Simulation summary

Q: What does GGA-PBE give for LaOsBr (P-3m1)?
A: The unit cell volume is 191.8 Å³, the number of atoms in the cell is 6 and the volume per atom is 31.97 Å³.

Q: What does r²SCAN give for trigonal ZrTiVN3 (P3m1)?
A: The cell volume is 60.47 Å³ and the number of atoms in the cell is 6.

Task: estimate the GGA-PBE result for hexagonal Mn5CuBi3 (P63/mcm).
Answer: conventional cell volume (18 atoms) 332.6 Å³

Q: What does r²SCAN+rVV10 give for monoclinic Cd3AsAt3 (Pm)?
A: The unit cell volume (Z = 1) is 267.3 Å³.

Task: estimate the PET-OMAD-S (machine-learned potential) result for hexagonal AgNb2B6 (P6/mmm).
Answer: unit-cell volume 84.79 Å³, number of atoms in the cell 9 and volume per atom 9.421 Å³

Task: estimate the r²SCAN result for tetragonal TaPd2Ge3 (I4/mmm).
Answer: conventional cell volume 379.7 Å³, number of atoms in the cell 24 and volume per atom 15.82 Å³

Task: estimate the r²SCAN result for triclinic KCO2F (P1).
Answer: unit cell volume 79.95 Å³ and number of formula units Z 1

Q: What does GGA-PBEsol give for trigonal MnTaNb (P3m1)?
A: The conventional cell volume (3 atoms) is 45.50 Å³.

Q: What does r²SCAN give for cubic Tl3O4 (Fd-3m)?
A: The unit-cell volume is 902.2 Å³ and the number of atoms in the cell is 56.

Q: What does r²SCAN give for monoclinic Ag2PbGeS2Se2 (C2)?
A: The unit cell volume (16 atoms) is 393.7 Å³.

Q: What does N12-SX give for monoclinic Zn2Ge2P3Bi (C2)?
A: The unit-cell volume (Z = 2) is 354.1 Å³.

Q: What does r²SCAN give for triclinic LuInGa2O6 (P-1)?
A: The unit cell volume (Z = 2) is 253.0 Å³.

Q: What does GGA-PBEsol give for tetragonal K2Ge2Cl3Br3 (P-4m2)?
A: The volume of the unit cell is 296.4 Å³, the number of formula units Z is 1 and the volume per atom is 29.64 Å³.

Q: What does r²SCAN+D3(BJ)-ATM give for triclinic CuHg2GaTe2S2 (P1)?
A: The cell volume V (Z = 1) is 207.0 Å³.

Task: estimate the MACE-MPA-0 (machine-learned potential) result for orthorhombic W3Pt2Al4 (C222).
Answer: cell volume V (18 atoms) 272.3 Å³

Q: What does HSE give for tetragonal Ca2LuAu7P3 (I-4m2)?
A: The cell volume V (Z = 2) is 519.4 Å³.

Q: What does RPBE+D3 give for LiBiSe3 (R-3c)?
A: The unit cell volume (hexagonal axes, Z = 6) is 753.5 Å³.

Q: What does SCAN give for CsCl-type CaTl?
A: The volume of the conventional unit cell (2 atoms) is 55.64 Å³.

Task: estimate the r²SCAN+rVV10 result for triclinic C14H10N4 (P-1).
Answer: volume of the unit cell 260.1 Å³ and number of formula units Z 1

Task: estimate the MACE-MPA-0 (machine-learned potential) result for SrPtCuZn (R3m).
Answer: volume of the conventional unit cell (hexagonal axes) 266.8 Å³, number of formula units Z 3 and volume per atom 22.23 Å³

Q: What does optB86b-vdW give for NiAs-type AuSn?
A: The unit-cell volume (Z = 2) is 92.67 Å³.

Task: estimate the MACE-MPA-0 (machine-learned potential) result for AgPSe2 (R-3m).
Answer: cell volume V (hexagonal axes, Z = 3) 247.7 Å³

Task: estimate the GGA-PBEsol result for rhombohedral HfAs (R3m).
Answer: unit cell volume (hexagonal axes, 12 atoms) 231.6 Å³

Q: What does r²SCAN+rVV10 give for orthorhombic FrLaMnTe3 (Cmcm)?
A: The unit cell volume (Z = 4) is 953.3 Å³.